First-principles data

Compound, Symmetry, Theory, Cell volume (Z = 2) [Å³]
Cu3 Pt1, P6_3/mmc, MEAM (force field), 101.5